Task: estimate the r2SCAN+rVV10 result for MgIn2S4 (magnesium thioindate) (C2/m, No. 12).
Answer: Debye mean of the sound speeds 3.20 km/s, highest sound speed in any direction 5.58 km/s, lowest sound speed in any direction 2.49 km/s, acoustic impedance of a polycrystal 21.2 MRayl and least lattice thermal conductivity at 300 K by Cahill's model 0.72 W/(m K)